DFT results

InTlLa3 [Imm2, orthorhombic] was studied in GGA-PBEsol, where its unit cell volume (10 atoms) equals 308.5 Å³.

Fe6Mn4O12Se [I-43m, cubic] was studied in r2SCAN+U, where its unit cell volume (Z = 2) equals 720.8 Å³.

Al3MgBa [I-4m2, tetragonal] was studied in r2SCAN+rVV10, where its unit cell volume (10 atoms) equals 249.4 Å³.

AuLiSb2 [C2/m, monoclinic] was studied in r²SCAN, where its unit cell volume (Z = 2) equals 177.9 Å³.

Pt4GeSi [Pmc21, orthorhombic] was studied in SevenNet-l3i5 (machine-learned potential), where its unit cell volume equals 186.2 Å³ and its number of formula units Z equals 2.

SrPbSO6 [P312] was studied in MACE-MPA-0+D3(BJ) (machine-learned potential), where its unit cell volume equals 122.3 Å³, its number of atoms in the cell equals 9 and its volume per atom equals 13.59 Å³.

Ca3La2Ba [P4/mmm, tetragonal] was studied in PET-OMat-S (machine-learned potential), where its unit cell volume equals 264.6 Å³ and its number of formula units Z equals 1.

Within GGA-PBEsol, La4GeAsTe2 [P2/m, monoclinic] is found to have a unit cell volume (Z = 1) of 247.4 Å³.

InRu6La2Si3 [Pmm2, orthorhombic] was studied in GGA-PBEsol, where its unit cell volume (12 atoms) equals 208.1 Å³.

ThCr2Si2-type Pd2LaAs2 was studied in PET-OMAD-S (machine-learned potential), where its unit cell volume equals 190.8 Å³ and its number of atoms in the cell equals 10.

Na2C2 [I41/acd] was studied in r²SCAN, where its unit cell volume equals 565.4 Å³, its number of formula units Z equals 8 and its volume per atom equals 17.67 Å³.

Within r²SCAN, Nb3AcK2O9 [P4/mmm, tetragonal] is found to have a unit cell volume (15 atoms) of 198.5 Å³ and a volume per atom of 13.23 Å³.

AlInBeSe3S [P1, triclinic] was studied in GGA-PBEsol, where its unit cell volume equals 159.8 Å³ and its number of formula units Z equals 1.

CuBe2GaTe4 [I-4] was studied in r2SCAN+rVV10, where its unit cell volume (Z = 2) equals 392.2 Å³.

AuFeB [Cmcm, orthorhombic] was studied in r²SCAN, where its unit cell volume (Z = 4) equals 136.8 Å³.

GaPd [Pm-3m, cubic] was studied in r²SCAN, where its unit cell volume equals 29.16 Å³ and its number of atoms in the cell equals 2.